AlInS3 in Cmc2_1 / rVV10 (remark: without LO-TO splitting) / highest phonon wavenumber at q = 0 (without LO–TO splitting): 455 cm⁻¹